Compound, Symmetry, Functional, Result
lithium thallium fluoride (LiTl4F5), I4/m, r2SCAN, mass density 8.38 g/cc; E_hull (compound itself excluded from the hull) 11 meV atom⁻¹; cohesive energy 3.56 eV/atom
KTaN2, P63/mmc, r2SCAN+rVV10, mass density 7.62 g/cc; E_hull (compound itself excluded from the hull) 58 meV atom⁻¹; cohesive energy 5.79 eV/atom
iridium platinum germanide (IrPtGe), Pnma, r2SCAN, mass density 15.91 g/cc; E_hull (compound itself excluded from the hull) 43 meV atom⁻¹; cohesive energy 5.86 eV/atom; D(EF) 0.30 per eV per atom
Gd2GeCl2, P-3m1, r2SCAN+rVV10, mass density 5.67 g/cc; E_hull (compound itself excluded from the hull) -22 meV atom⁻¹; cohesive energy 4.96 eV/atom